With PET-OMat-S (machine-learned potential), we obtain for CsCrS2 in Immm (remark: doubtful: it relaxed to a cell whose proportions differ from the given one's by over 8%) an incompressibility of 18 GPa.
With r²SCAN, we obtain for Ti5SnSb2 in I4/mcm an incompressibility of 123 GPa.